{"formula": "Zr3Ir2Cu", "sg": "Cmmm", "xc": "DFT-r2SCAN", "unit cell volume [Å³]": 424.3, "number of atoms in the cell": 24}
{"formula": "Ge4Ni2PdPt", "sg": "Pm", "xc": "DFT-PBEsol", "volume of the conventional unit cell [Å³]": 116.8, "number of atoms in the cell": 8}
{"formula": "As2B2NSb", "sg": "Imm2", "xc": "DFT-r2SCAN", "unit cell volume (12 atoms) [Å³]": 183.0}
{"formula": "CsO8W2Y", "sg": "P4/nnc", "xc": "DFT-HSE06", "volume of the unit cell (24 atoms) [Å³]": 390.0, "volume per atom [Å³]": 16.25}